compound, space group, case, theory, "r2SCAN resistivity of a square wire of width 8 nm at 300 K, including any spin-orbit correction [μΩ-cm]"
MgNi2Ge, Fm-3m, spin-orbit: if heavy, r²SCAN, 27.9